Computed values

1. CuCNO (space group P6_3mc): PBEsol median of the optical transition energies 6.038 eV
2. C24H14F12N4O8Rh2 (space group P-1): r2SCAN+rVV10 number of 4d electrons per rhodium atom in filled states 7.6, Rh 4d-band center vs. VBM (occupied states) -1.88 eV, number of 2p electrons per carbon atom in filled states 2.3, C 2p-band center vs. VBM (occupied states) -5.56 eV, number of 2p electrons per oxygen atom in filled states 4.6, O 2p-band center vs. VBM (occupied states) -5.32 eV
3. SnGa5Mg6 (space group Cmmm): r2SCAN ρλ product along the least favorable axis 9.08 ×10⁻¹⁶ Ω m²
4. CaSi (calcium monosilicide) (space group Cmcm): r2SCAN imaginary part of the interband dielectric function at 0.5 eV 14, imaginary part of the interband dielectric function at 0.75 eV 11, imaginary part of the interband dielectric function at 1 eV 7.4, imaginary part of the interband dielectric function at 1.25 eV 4.9, imaginary part of the interband dielectric function at 1.5 eV 5.0, imaginary part of the interband dielectric function at 2 eV 9.5